DFT-PBE predicts that hexagonal TaWSe₂S₂ (P6̄m2) has a magnetization M of 0.00 μB/atom.
r2SCAN+rVV10 gives Y3Sb5O12 (I-43m) a magnetization M of 0.00 μB/atom.
r2SCAN+rVV10 gives Pb9C36ClF17 (P1) a magnetization M of 0.00 μB/atom.
DFT-r2SCAN predicts that orthorhombic HgCdTi₂O₆ (Pmn2₁) has a magnetization M of 0.00 μB/atom.